According to r²SCAN+U, Cl8 Pu1 Sr1 Tl2 in No. 2 has a local magnetic moment on Pu of 3.87 Bohr magnetons. According to r²SCAN+rVV10, Sb1 Sc1 Se1 Y1 in No. 160 has a local magnetic moment on Y of 0.17 Bohr magnetons and a local magnetic moment on Sc of 0.08 Bohr magnetons. At the DFT-r2SCAN level, Ir1 O6 Sc1 Sr2 in No. 12 shows a local magnetic moment on Ir of 0.83 Bohr magnetons. At the r²SCAN+U level, Al2 Ce1 O6 Pu1 in No. 5 shows a local magnetic moment on Ce of 0.96 Bohr magnetons and a local magnetic moment on Pu of 4.52 Bohr magnetons. At the DFT-r2SCAN level, Ag1 Ba2 Sr6 in No. 225 shows a local magnetic moment on Ag of -0.04 Bohr magnetons. At the DFT-r2SCAN level, Yb(CO3)(OH) in P212121 shows a local magnetic moment on Yb of 0.93 Bohr magnetons. According to r²SCAN+U, Ag3 Cl2 F6 Fe1 in No. 12 has a local magnetic moment on Fe of 4.02 Bohr magnetons and a local magnetic moment on Cl of -0.22 Bohr magnetons. At the r²SCAN+rVV10 level, Cr1 P2 Se6 in No. 146 shows a local magnetic moment on Cr of 2.73 Bohr magnetons. According to DFT-r2SCAN, Mn2 U1 in No. 227 has a local magnetic moment on U of -2.50 Bohr magnetons and a local magnetic moment on Mn of 3.01 Bohr magnetons. At the DFT-r2SCAN level, Cu1 Mn1 Ni1 Pt1 in No. 216 shows a local magnetic moment on Mn of 3.79 Bohr magnetons, a local magnetic moment on Ni of 0.74 Bohr magnetons, a local magnetic moment on Pt of 0.24 Bohr magnetons and a local magnetic moment on Cu of -0.04 Bohr magnetons. At the r²SCAN+U level, Ag2 Cr1 F9 Rb3 in No. 164 shows a local magnetic moment on Ag of 0.30 Bohr magnetons and a local magnetic moment on Cr of 2.43 Bohr magnetons. According to DFT-r2SCAN, Ce1 Na2 S4 Y1 in No. 10 has a local magnetic moment on Ce of 0.99 Bohr magnetons. According to r²SCAN+rVV10, Mn1 Pd1 Te2 in No. 160 has a local magnetic moment on Mn of 4.00 Bohr magnetons and a local magnetic moment on Pd of -0.11 Bohr magnetons. At the DFT-r2SCAN level, Cr1 Ga1 Mn2 in No. 123 shows a local magnetic moment on Mn of 3.71 Bohr magnetons, a local magnetic moment on Cr of -3.10 Bohr magnetons and a local magnetic moment on Ga of -0.09 Bohr magnetons. At the r²SCAN+U level, Ba4GdMn3O12 in R-3m shows a local magnetic moment on Gd of 6.75 Bohr magnetons. At the DFT-r2SCAN level, Cr1 Fe1 Ni6 in No. 123 shows a local magnetic moment on Cr of 2.66 Bohr magnetons and a local magnetic moment on Fe of 3.18 Bohr magnetons. According to r²SCAN+U, cuprosklodowskite (CuU2Si2O10(OH)2·6H2O) has a local magnetic moment on Cu of 0.77 Bohr magnetons. According to DFT-r2SCAN, Mn1 Se2 Zr6 in No. 189 has a local magnetic moment on Mn of 2.47 Bohr magnetons. According to r²SCAN+U, RbNiCrF6 in P312 has a local magnetic moment on Ni of -1.75 Bohr magnetons and a local magnetic moment on Cr of 2.42 Bohr magnetons. At the r²SCAN+U level, Cd1 O6 Pu1 Sc1 in No. 163 shows a local magnetic moment on Pu of 1.24 Bohr magnetons and a local magnetic moment on O of -0.08 Bohr magnetons. At the DFT-r2SCAN level, Ag7 Cu1 F12 in No. 148 shows a local magnetic moment on Cu of 1.10 Bohr magnetons. According to r²SCAN+rVV10, Cu1 Mn1 P2 Se6 in No. 5 has a local magnetic moment on Cu of -0.23 Bohr magnetons and a local magnetic moment on Mn of 4.23 Bohr magnetons. At the DFT-r2SCAN level, Ni5Zn in Cmmm shows a local magnetic moment on Zn of -0.04 Bohr magnetons. According to DFT-r2SCAN, BaRuF6 in P-1 has a local magnetic moment on Ru of 1.16 Bohr magnetons.